r2SCAN+rVV10 with HSE06 band edges predicts that the orthorhombic LiC(112)/orthorhombic InSbS3(001) heterojunction has a valence offset (film less substrate) of -0.94 eV and a conduction offset (film less substrate) of 1.56 eV.

DFT (r2SCAN) gives Sc5Ti3N8 (R-3m, no. 166) an energy of formation of -2.1 eV per atom.